First-principles data

[r2SCAN] Cu2ZnF8 (space group P2_1/c): nearest neighbours (Cu–F) = 1.75 Å, nearest neighbours (Zn–F) = 1.98 Å
[r2SCAN] Gd5Pt2In4 (space group Pbam): nearest neighbours (Gd–Pt) = 2.88 Å, nearest neighbours (Pt–In) = 2.96 Å, nearest neighbours (Gd–In) = 3.26 Å